First-principles data

Formula & Symmetry & System & Functional & Remark & Result \\
\hline
CsVN2 & Fd-3m & - & optB88-vdW & - & frequency of the lowest Γ-point optical mode (negative values denote imaginary frequencies) 70.47 cm-1 \\
BiAsSe3 & R3m & - & the study of doping limits (r2SCAN+rVV10, against HSE06's band edges) & - & n-type Fermi-level pinning position below the conduction band edge 0.37 eV; p-type Fermi-level pinning energy above the valence-band maximum 0.26 eV \\
K2Na2CeO4 & C2/m, #12 & at 600 K & DFT-r2SCAN & - & phonon frequency below which 50% of the heat is carried for a grain size of 100 nm 63 cm-1; phonon frequency below which 90% of the heat is carried for a grain size of 100 nm 238 cm-1 \\
RbSmO2 & R-3m, #166 & O_{i} center & DFT-HSE06 & further charges may be stable; 4f levels left out & (1+/0) charge transition level above the VBM 0.58 eV; (1+/0) charge transition level below the CBM 4.35 eV; (0/2-) charge transition level above the VBM 3.20 eV; (0/2-) charge transition level below the CBM 1.73 eV \\
RbSn3As3 & Pnma & - & r2SCAN+rVV10 & - & number of 4p electrons per rubidium atom in filled states 6.0; DOS-weighted average of E − E_VBM over occupied Rb 4p states -12.07 eV; number of 5s electrons per tin atom in filled states 1.5; DOS-weighted average of E − E_VBM over occupied Sn 5s states -7.18 eV; number of 5p electrons per tin atom in filled states 2.3; number of 4s electrons per arsenic atom in filled states 1.7 \\
CdAl4As4S & R3m, #160 & - & r2SCAN with spin–orbit coupling & - & intrinsic S_aa(900 K) -473 μV/K; c-axis Seebeck coefficient α_c (undoped, T = 900 K) -1015 μV/K \\
A15 Nb3In & - & - & SCAN & - & density of electronic states g(E) within roughly 0.2 eV on either side of the Fermi level 1.444 states/eV per atom \\
CuAsO3 & R-3 & - & HSE06 with spin–orbit coupling & - & intrinsic Seebeck coefficient at 600 K -563 μV/K; intrinsic Seebeck coefficient at 900 K -366 μV/K \\